Computed values

At the HSEsol level, SnCdNa2S4 in I-4, #82 shows a volume of the conventional unit cell (16 atoms) of 418.4 Å³.
At the GGA-PBEsol level, AlInN2 in P4/mmm shows a volume of the conventional unit cell of 42.82 Å³, a number of formula units Z of 1 and a volume per atom of 10.70 Å³.
According to r2SCAN+rVV10, ZnBiLaO4 in P212121, #19 has a volume of the conventional unit cell (28 atoms) of 425.0 Å³.
At the DFT-LDA level, SnPbCSe in P3m1, #156 shows a volume of the conventional unit cell (4 atoms) of 92.46 Å³.